Computed values

tetragonal BaLaB12 (space group #123)
functional: DFT-r2SCAN
product of resistivity and electron mean free path along the least favourable axis: 34.6 ×10⁻¹⁶ Ω m²

hexagonal La3NiAl5 (space group #189)
functional: DFT-r2SCAN
optical dielectric constant (real part, 633 nm): 2.5
imaginary part of the dielectric function at 633 nm: 26